First-principles data

Task: estimate the r2SCAN result for Tl4CdU3O12 in Im-3m, no. 229.
Answer: electron density of states mass 6.6 m_e, effective density of conduction states at 300 K 4.2e+20 per cm³, distance to the next conduction band 0.00 eV, hole mass 0.96 m_e, hole density of states mass 2.2 m_e and effective density of valence states at 300 K 8.1e+19 per cm³

Q: What does r2SCAN+U give for Ca2CoPdO5 in Cmc2_1, no. 36?
A: The electron density of states mass is 3.1 m_e, the effective density of conduction states at 300 K is 1.4e+20 per cm³, the distance to the next conduction band of its spin is 0.43 eV, the hole mass is 6.8 m_e, the hole density of states mass is 9.3 m_e and the effective density of valence states at 300 K is 7.1e+20 per cm³.

Q: What does r2SCAN+rVV10 give for Cd2SnS4 in I-4, no. 82?
A: The electron density of states mass is 0.21 m_e, the effective density of conduction states at 300 K is 2.4e+18 per cm³, the distance to the next conduction band is 1.63 eV, the hole mass is 0.92 m_e, the hole density of states mass is 2.3 m_e and the effective density of valence states at 300 K is 8.7e+19 per cm³.

Q: What does r2SCAN give for Tl2CrPu3O12 in C2/m, no. 12?
A: The electron density of states mass is 2.2 m_e, the effective density of conduction states at 300 K is 8.2e+19 per cm³, the distance to the next conduction band of its spin is 0.07 eV, the distance to the conduction bottom of the other spin is 0.65 eV, the hole mass is 3.4 m_e and the hole density of states mass is 2.8 m_e.